First-principles data

Formula & Space group & System & Method & Remark & Result \\
\hline
orthorhombic CuPtTi₄ & Cmmm & - & MACE-MPA-0 (machine-learned potential) & - & mean atomic volume 15.7 Å^3/atom \\
monoclinic KYSe₂O₈ & C2/m & - & r²SCAN & - & EFG tensor eigenvalue Vzz for Se -6.11 ×10²¹ V/m²; EFG asymmetry parameter η at the Se site 0.23 \\
tetragonal SnHgRb₂Se₄ & I-42m & - & r²SCAN & - & C13 8.79 GPa; C33 64.37 GPa; C44 9.07 GPa; νH 0.265; longitudinal wave speed cL in a polycrystal 2.625 km/s; polycrystalline transverse sound velocity 1.484 km/s \\
cubic CrTl₂Cl₆ & Fm-3m & - & r²SCAN & - & TMF 251 K; TCW 251 K; magnon bandwidth 84 meV \\
tetragonal ZnYAsO & P4/nmm & cell parameters taken from LaZnAsO & r²SCAN & - & average nearest-neighbour interatomic distance 2.441 Å; mean distance d_avg of the 4 nearest atoms from the Y site 2.290 Å \\
monoclinic SnLi₂Cs₂Cl₆ & C2/m & - & HSE & - & computed direct band gap 4.46 eV; computed band gap including spin-orbit coupling 4.16 eV; computed spin-orbit-corrected direct band-gap energy 4.40 eV \\
HfSi on top of GaAs(110) & - & - & r²SCAN & - & γ_int 1.19 J/m^2 \\
orthorhombic InZn₂Ag₇Sb₂ & Cmmm & - & r²SCAN & - & ΔHf 0.05 eV atom⁻¹ \\
Ta2NiS5 & Cmcm & electrons & HSE06+SOC & - & thermoelectric power (TEP) at 900 K with doping of 1e+19 per cubic centimetre -84 μV K⁻¹; thermoelectric power (TEP) at 900 K with doping of 1e+20 per cubic centimetre -291 μV K⁻¹; thermoelectric power (TEP) at 900 K with doping of 1e+21 per cubic centimetre -120 μV K⁻¹ \\
(01-2) triclinic Nb₄TiTe₂S₆ surface & P-1 & - & r²SCAN & - & vacuum work function 5.11 eV \\
tetragonal Zn₆NiMn & P4/mmm & - & r²SCAN & - & shear modulus G 51.9 GPa; Young's modulus 135 GPa; Poisson's coefficient ν 0.30; calculated density 7.95 g cm⁻³; incompressibility K 113 GPa; universal elastic anisotropy (AU) 1.1 \\
cubic HfRhSr₂O₆ & Fm-3m & - & r²SCAN & - & magnetic moment on the rhodium atom 0.50 μ_B; magnetic moment on the oxygen atom 0.07 μ_B \\
La2CuGa3Al4 & P-4m2 & - & r²SCAN & - & absorption cross section per particle volume (C_abs/V) for a small sphere immersed in water, 400 to 700 nm 11 μm²/μm³; absorption cross section per particle volume (C_abs/V) for a small sphere immersed in water, 700 to 1350 nm 4.0 μm²/μm³ \\
orthorhombic Cl₃F & Cmc2₁ & P = 6 GPa & HSE06+D3 & - & mean atomic volume 19.0 Å^3/atom \\
(001) orthorhombic Al₂CaS₄ surface & Fddd & - & r²SCAN & may be polar & γ_surf 1.36 J/m^2 \\
monoclinic InAuAs₂ & P2/m & - & HSE & - & computed band gap including spin-orbit coupling 0.00 eV \\
Hf₀.₄₆Al₀.₂₅Zr₀.₁₇Si₀.₁₂O₁.₈₈ glass & - & - & r2SCAN+rVV10 & a learned potential made the glass; this method failed its lab check; its conductivities tend to be low & thermal conductivity (Allen-Feldman, 100 K) 0.396 W/mK; thermal conductivity (Allen-Feldman, 150 K) 0.568 W/mK; thermal conductivity (Allen-Feldman, 200 K) 0.700 W/mK; thermal conductivity (Allen-Feldman, 250 K) 0.798 W/mK; thermal conductivity (Allen-Feldman, 400 K) 0.960 W/mK; thermal conductivity (Allen-Feldman, 500 K) 1.01 W/mK \\
YGe(010)/body-centered cubic W(111) interface & - & - & r2SCAN+rVV10 & - & work of separation W_sep 3.40 J/m^2; minimum interfacial distance 2.58 Å; contact potential difference (CPD) -1.64 eV \\
ZrRuSb & F-43m & - & r²SCAN & - & superconducting Tc for a Coulomb pseudopotential of 0.10 9.2 K; superconducting Tc for a Coulomb pseudopotential of 0.16 5.7 K \\
rhombohedral YLaSbTe & R3m & - & r2SCAN+rVV10 & - & density of states at the Fermi level 0.42 per eV per atom \\
Cs2ThSnTe4 & P2/m & - & r2SCAN+rVV10 & - & VBM-referenced center of mass of the occupied Sn 5s partial DOS -5.46 eV; per-atom electron population of the occupied Sn(5p) states 1.8; per-atom electron population of the occupied Te(5s) states 1.7; VBM-referenced center of mass of the occupied Te 5s partial DOS -10.51 eV; per-atom electron population of the occupied Te(5p) states 4.7; VBM-referenced center of mass of the occupied Te 5p partial DOS -1.93 eV \\
Cr2(CN2)3 & R-3c & - & r²SCAN & - & linear thermal expansion coefficient αa at 300 K 8.2 ppm/°C; coefficient of linear thermal expansion (CLTE) parallel to b at 300 K 8.2 ppm/°C; c-axis CTE at 300 K -2.4 ppm/°C \\
Sb2Se2BrCl & Pm & - & HSE03 & - & computed E_gap 1.33 eV \\
Ru3CuAl4 & Pmmm & - & r²SCAN & - & lightness (L*) 76; CIE a* -4; color parameter b* 8; CIELAB chroma 9 \\
trigonal W₂HfO₈ & P-3m1 & electron transport & HSE06+SOC & - & maximum S²σ/τ at 300 K 5.9 ×10¹⁰ W/(m K² s); maximum S²σ/τ at 600 K 19 ×10¹⁰ W/(m K² s); maximum S²σ/τ at 900 K 35 ×10¹⁰ W/(m K² s) \\
PdAuGe2 & P-3m1 & - & r²SCAN & - & EFG tensor eigenvalue Vzz for Pd -4.57 ×10²¹ V/m²; EFG asymmetry parameter η at the Pd site 0.00; magnitude of the Pd quadrupole coupling constant 73.0 MHz; highest pure quadrupole resonance frequency of palladium 21.9 MHz; EFG asymmetry parameter η at the Ge site 0.00 \\
3R-MoSeS & R3m & T/K = 300 & r2SCAN+rVV10 & - & κL,a 68 W/mK; lattice thermal conductivity κl in the b direction 68 W/mK; lattice part of the thermal conductivity along c 3.0 W/mK \\
tetragonal Mn₂Ba₃O₅F₂ & I4/mmm & - & HSE & - & computed E_gap 1.37 eV \\
tetragonal Li₂SrO₂ & I4₁/amd & - & HSE & - & effective mass of electrons 0.45 m₀ \\
Pm-3n Mo3Ge(100) on Fd-3m C(100) & - & - & r2SCAN+rVV10 with HSE06 band edges & this method failed a lab check: a barrier's change between two metals on one substrate & electron Schottky barrier 3.51 eV; hole Schottky barrier 1.79 eV \\
K2As2P & Fmmm & - & DD-RSH-CAM with spin-orbit coupling & - & computed E_gap 1.40 eV \\
cubic PdYLiGe & F-43m & - & r²SCAN & - & density of states effective mass for electrons 2.0 m₀; NC (300 K) 7e+19 cm^-3; gap to the next-higher conduction band 1.52 eV; hole effective mass mh* 0.25 m₀; mdh* 1.4 m₀; valence-band effective DOS at 300 K 4.3e+19 cm^-3 \\